DFT results

formula  symmetry  method  result
HfZrRuCo  F-43m  DFT (PBEsol)  unit cell volume (16 atoms) 258.2 Å³
Nb2Co  I4/mcm  r2SCAN meta-GGA  unit cell volume 184.8 Å³; number of formula units Z 4
MgAgSb  F-43m  DFT-LDA  unit cell volume 263.4 Å³; number of formula units Z 4; volume per atom 21.95 Å³
TiPdGe  Pnma  DFT-LDA  unit cell volume 177.2 Å³; number of formula units Z 4